DFT results

Task: estimate the r2SCAN result for Th₈In₄Fe₄As₃PO₂₀ (P4mm, no. 99).
Answer: total magnetic moment per formula unit 0.00 μB

Task: estimate the r2SCAN result for Sr3CoRuO6 (C2/c) (remark: other calculations of this phase find no net moment).
Answer: total spin moment per formula unit 5.00 μB